Calculated properties

At the DFT-r2SCAN level, In3O4F (Cc) shows a C<sub>44</sub> of 53.6 GPa, a C<sub>55</sub> of 50.0 GPa, a C<sub>66</sub> of 50.6 GPa, a C<sub>15</sub> of 24.0 GPa, a C<sub>25</sub> of 4.4 GPa and a C<sub>35</sub> of -15.0 GPa.